{"compound": "PdPtH6", "space_group": "R-3", "method": "PET-MAD-S 1.6 (machine-learned potential)", "lowest optical-branch frequency at the BZ center (negative for an imaginary mode) [cm-1]": 68.62}
{"compound": "Ir2 La1", "space_group": "Fd-3m, cubic", "method": "optB88-vdW", "lowest optical-branch frequency at the BZ center (negative for an imaginary mode) [cm-1]": 51.17}
{"compound": "L10 NiFe", "space_group": "P4/mmm", "system": "+1.5% biaxial strain in the (110) plane", "method": "vdW-DF2", "lowest optical-branch frequency at the BZ center (negative for an imaginary mode) [cm-1]": 160.3}
{"compound": "Pb1 Se2 Sn1", "space_group": "P4/mmm, tetragonal", "system": "under biaxial strain of +1.6% in the (001) plane", "method": "DFT-PBEsol", "lowest optical-branch frequency at the BZ center (negative for an imaginary mode) [cm-1]": -50.33}
{"compound": "1T-NbSe2", "space_group": "P-3m1", "method": "optPBE-vdW", "lowest optical-branch frequency at the BZ center (negative for an imaginary mode) [cm-1]": 142.6}
{"compound": "Ge1 Ru4 Si3 Sr2", "space_group": "Amm2, orthorhombic", "system": "7.5 GPa", "method": "DFT-PBEsol", "lowest optical-branch frequency at the BZ center (negative for an imaginary mode) [cm-1]": 123.5}
{"compound": "Ag1 Br5 Pb2", "space_group": "C2/c, monoclinic", "system": "1 GPa", "method": "DFT-r2SCAN", "lowest optical-branch frequency at the BZ center (negative for an imaginary mode) [cm-1]": 25.98, "average high-frequency dielectric constant": 5.613, "long-wavelength index of refraction (isotropic average)": 2.369}
{"compound": "HfNiCuSi2", "space_group": "I-4m2", "method": "SevenNet-0 (machine-learned potential)", "lowest optical-branch frequency at the BZ center (negative for an imaginary mode) [cm-1]": 95.23}
{"compound": "Hf2 N1 Sn1", "space_group": "R-3m, rhombohedral", "system": "keeping the Ti2SnN lattice", "method": "DFT-PBEsol", "lowest optical-branch frequency at the BZ center (negative for an imaginary mode) [cm-1]": 121.9}
{"compound": "FeB-type HfSi", "space_group": "Pnma", "system": "+0.5% biaxial strain in the (100) plane", "method": "DFT-r2SCAN", "lowest optical-branch frequency at the BZ center (negative for an imaginary mode) [cm-1]": 108.5}
{"compound": "B2 Cu2 S1 Te3", "space_group": "C2, monoclinic", "method": "DFT-PBEsol", "lowest optical-branch frequency at the BZ center (negative for an imaginary mode) [cm-1]": 65.46}
{"compound": "Cd4ZnS4Se", "space_group": "R3m", "method": "DFT-r2SCAN", "lowest optical-branch frequency at the BZ center (negative for an imaginary mode) [cm-1]": 28.62, "average high-frequency dielectric constant": 5.689, "long-wavelength index of refraction (isotropic average)": 2.385}